Calculated properties

## Bi3InS6 [Cmc21]
r2SCAN + SOC results
remark: The undoped crystal's own electrons and holes change the coefficient by 10 μV/K or more up to 10¹⁸ per cm³ at 900 K, and the second set's often at heavier doping and lower temperature too. Those values hang on the gap, and on giving electrons and holes the same relaxation time. r2SCAN usually makes a gap too narrow. HSE06 gives these bands a gap of 1.46 eV
undoped Seebeck coefficient (a, 600 K): 309 μV/K
undoped Seebeck coefficient (a, 900 K): 156 μV/K
undoped Seebeck coefficient (b, 600 K): -553 μV/K
undoped Seebeck coefficient (b, 900 K): -344 μV/K
undoped Seebeck coefficient (c, 600 K): -396 μV/K
undoped Seebeck coefficient (c, 900 K): -296 μV/K

## Bi2MgS4 [C2/m]
HSE06 + SOC results
undoped Seebeck coefficient (900 K): -415 μV/K

## LiSmGe [P-62m]
r2SCAN + SOC results
remark: The undoped crystal's own electrons and holes change the coefficient by 10 μV/K or more up to 10²⁰ per cm³ at 300 K, up to 10²⁰ at 600 K and up to 10²¹ at 900 K, and the second set's often at heavier doping and lower temperature too. Those values, of which some even have their sign reversed, hang on the overlap, and on giving electrons and holes the same relaxation time. r2SCAN can close a real gap. In the DFT code and without spin-orbit coupling, HSE06 gives these bands no gap
undoped Seebeck coefficient (a, 300 K): -19 μV/K
undoped Seebeck coefficient (a, 600 K): -4 μV/K
undoped Seebeck coefficient (a, 900 K): 9 μV/K
undoped Seebeck coefficient (c, 300 K): -73 μV/K
undoped Seebeck coefficient (c, 600 K): -62 μV/K
undoped Seebeck coefficient (c, 900 K): -47 μV/K

## CsAg3Se2 [C2/m]
r2SCAN + SOC results
remark: The undoped crystal's own electrons and holes change the coefficient by 10 μV/K or more up to 10¹⁸ per cm³ at 600 K and up to 10¹⁹ at 900 K, and the second set's often at heavier doping and lower temperature too. Those values, of which some even have their sign reversed, hang on the gap, and on giving electrons and holes the same relaxation time. r2SCAN usually makes a gap too narrow. HSE06 gives these bands a gap of 0.94 eV
undoped Seebeck coefficient (best conducting, 300 K): 9 μV/K
undoped Seebeck coefficient (best conducting, 600 K): 21 μV/K
undoped Seebeck coefficient (best conducting, 900 K): 30 μV/K
undoped Seebeck coefficient (second, 300 K): -738 μV/K
undoped Seebeck coefficient (second, 600 K): -441 μV/K
undoped Seebeck coefficient (second, 900 K): -341 μV/K